Calculated properties

r2SCAN+rVV10 predicts that Tl3Ba2USe6 (C2/m, monoclinic) has an effective mass of electrons of 4.70 m₀.

r2SCAN+rVV10, against HSE06's band edges predicts that Sb on Te's site in Ag2HgGeTe2S2 (C2) has a deepest defect level measured from the nearest band edge of 0.22 eV, an acceptor level above the VBM of 0.64 eV, a classical capture barrier of 0.29 eV and an acceptor PL peak energy of 0.46 eV.

r2SCAN+rVV10 gives K2PbCd2Te4 (C2/m, monoclinic) an electron DOS mass mde of 0.58 m₀, a conduction-band effective DOS at 300 K of 1.1e+19 per cm³, an E_CB2 − E_CB1 of 0.08 eV, a hole effective mass mp* of 0.62 m₀, a m*_DOS,h of 1.9 m₀ and a Nv at 300 K of 6.7e+19 per cm³.

r2SCAN+rVV10 gives F-43m ZnTe(110) on Fm-3m SrO(100) a work of separation W_sep of 0.410 J/m2, a shortest nearest-neighbor distance across the interface of 1.91 Å and an interface dipole barrier of 1.65 eV.

r²SCAN gives FeCo2Al4 (I4/mmm, tetragonal) a bare plasma frequency ωpl of 3.07 eV, an rms band velocity at the Fermi level of 4.60 ×10⁵ m/s, a ρ0λ product of 25.6 ×10⁻¹⁶ Ω m², a minimum plasma frequency of 2.81 eV, a largest principal value of ωp of 3.19 eV and a product of bulk resistivity and mean free path (ρ0λ) along the optimal axis of 23.2 ×10⁻¹⁶ Ω m².

HSE06+D3(BJ) gives Mg2SCl2 (P-3m1, trigonal) a lowest optical-branch frequency at the BZ center (negative for an imaginary mode) of 104.8 cm-1.

HSE06 predicts that Ga hopping between interstitial positions in β-Si3N4 (charge state +1) (remark: this method missed its lab check) has a migration energy Em parallel to [0 0 1] of 0.04 eV.

r2SCAN with HSE06 band edges predicts that Mn on Ti's site in Ti3O3N2 (Cm) (site 2a at 0.73 0 0.89) (remark: further charges may be stable) has a full width at half maximum of the emission band at 300 K for electron capture at charge +1 of 0.57 eV.